Simulation summary

Zr3PtNi2Zn3 [P-62m] by r²SCAN → lowest Γ-point phonon frequency excluding acoustic modes (imaginary reported as negative) 101.0 cm-1